DFT results

compound	space group	method	unit-cell volume (Z = 1) [Å³]
NbCuZnGa	Pmmm	r²SCAN	58.08